First-principles data

At the r²SCAN level, monoclinic RbPbF<sub>3</sub> (P2<sub>1</sub>/c, monoclinic) shows a unit cell volume (Z = 4) of 434.0 Å³.

At the r²SCAN+rVV10 level, rock-salt LaN (Fm-3m) shows a volume of the unit cell of 148.0 Å³ and a number of formula units Z of 4.

According to r²SCAN, K4ThSe4 (P-1) has a volume of the unit cell (Z = 1) of 335.4 Å³.

According to r²SCAN+rVV10, SnICl (Pca21) has a unit cell volume (Z = 4) of 390.6 Å³.

At the r²SCAN level, orthorhombic NpTa<sub>3</sub>O<sub>10</sub> (Fddd, orthorhombic) shows a cell volume V of 1521 Å³ and a number of formula units Z of 8.

At the MACE-MPA-0 (machine-learned potential) level, α-GeTe (R3m) shows a unit cell volume (hexagonal axes) of 171.5 Å³ and a number of atoms in the cell of 6.

According to PET-OMAD-S (machine-learned potential), monoclinic ordered GaP<sub>0.5</sub>Sb<sub>0.5</sub> (Cm, monoclinic) has a volume of the conventional unit cell (16 atoms) of 384.0 Å³.

According to r²SCAN, monoclinic ZrFe<sub>2</sub>Pd<sub>8</sub> (C2/m, monoclinic) has a volume of the conventional unit cell of 330.7 Å³ and a number of formula units Z of 2.

According to r²SCAN, trigonal BaScPd<sub>2</sub>Ga<sub>2</sub> (P-3m1, trigonal) has a cell volume V (6 atoms) of 133.0 Å³ and a volume per atom of 22.17 Å³.

At the rVV10 level, Nb4AlC3 (P63/mmc) shows a unit cell volume (Z = 2) of 212.2 Å³.

According to r²SCAN, monoclinic Ag<sub>2</sub>SeCl (P2<sub>1</sub>/c, monoclinic) has a volume of the conventional unit cell of 357.9 Å³ and a number of formula units Z of 4.

According to GGA-PBE, BiCl3 (Pm-3m) has a unit cell volume (4 atoms) of 160.2 Å³ and a volume per atom of 40.05 Å³.

According to MS-B86bl, tetragonal Rh<sub>2</sub>CuAl (P4mm, tetragonal) has a unit cell volume of 52.42 Å³ and a number of formula units Z of 1.

According to r²SCAN+rVV10, Ca2BrClF2 (P4mm) has a volume of the unit cell (Z = 1) of 109.3 Å³.

At the GGA-PBEsol level, Lu2BiAsO8 (C2) shows a volume of the unit cell of 287.3 Å³, a number of atoms in the cell of 24 and a volume per atom of 11.97 Å³.

According to r²SCAN, orthorhombic CaCl2 (Pnnm) has a volume of the unit cell (Z = 2) of 168.6 Å³ and a volume per atom of 28.10 Å³.

According to r²SCAN+D4, monoclinic SBr<sub>2</sub> (P2<sub>1</sub>, monoclinic) has a cell volume of 183.7 Å³, a number of formula units Z of 2 and a volume per atom of 30.62 Å³.

According to PET-OMAD-S+D3(BJ) (machine-learned potential), monoclinic HfPtS<sub>4</sub> (P2/m, monoclinic) has a unit cell volume of 110.3 Å³ and a number of atoms in the cell of 6.

At the GGA-PBEsol level, hexagonal ThPd<sub>2</sub>H<sub>2</sub> (P6/mmm, hexagonal) shows a cell volume V (Z = 1) of 66.06 Å³.

According to r²SCAN, orthorhombic Ba<sub>3</sub>CdO<sub>4</sub> (Cmmm, orthorhombic) has a unit-cell volume of 311.6 Å³ and a number of atoms in the cell of 16.

At the HSE level, monoclinic Y<sub>2</sub>CuAgSn (Pm, monoclinic) shows a unit-cell volume (5 atoms) of 113.7 Å³.

At the MACE-MPA-0 (machine-learned potential) level, orthorhombic ordered HfAl<sub>0.5</sub>Ga<sub>2.5</sub> (Cmmm, orthorhombic) shows a conventional cell volume (16 atoms) of 271.3 Å³.

At the GGA-PBEsol level, monoclinic LiAgInGaS<sub>4</sub> (C2, monoclinic) shows a conventional cell volume (16 atoms) of 351.4 Å³.

At the GGA-PBEsol level, cubic Ac<sub>2</sub>CoScO<sub>6</sub> (Fm-3m, cubic) shows a conventional cell volume (Z = 4) of 485.2 Å³.

According to GGA-PBE, Ga2AlNAs2 (I-4m2) has a unit cell volume (12 atoms) of 229.5 Å³.

At the GGA-PBEsol level, TaV3Ga4 (Cm) shows a volume of the unit cell of 228.4 Å³ and a number of atoms in the cell of 16.

At the LDA level, triclinic CuAgAl<sub>2</sub>STe<sub>3</sub> (P1, triclinic) shows a cell volume of 201.3 Å³, a number of formula units Z of 1 and a volume per atom of 25.17 Å³.

At the LDA level, VBrCl (P3m1) (remark: not the ground state) shows a unit cell volume (3 atoms) of 62.76 Å³.

According to r²SCAN, tetragonal VSnO<sub>4</sub> (I4<sub>1</sub>md, tetragonal) has a cell volume V (24 atoms) of 262.9 Å³ and a volume per atom of 10.95 Å³.

At the SevenNet-0 (machine-learned potential) level, NiCu2 (Fm-3m) shows a cell volume (12 atoms) of 167.9 Å³ and a volume per atom of 13.99 Å³.

According to r²SCAN+U, monoclinic VReBr<sub>2</sub>Cl<sub>4</sub> (Cm, monoclinic) has a unit cell volume of 439.8 Å³ and a number of formula units Z of 2.

According to GGA-PBEsol, AlInSb2 (P-4m2) has a cell volume V of 127.3 Å³ and a number of atoms in the cell of 4.